[HSE06 + SOC] InAs0.125P0.875/In0.875Ga0.125As heterojunction grown on InP(001): conduction band offset Ec(second layer) − Ec(first layer) = -0.402 eV, valence band offset Ev(first layer) − Ev(second layer) = -0.463 eV, calculated Eg(first layer) = 1.234 eV, calculated Eg(second layer) = 0.369 eV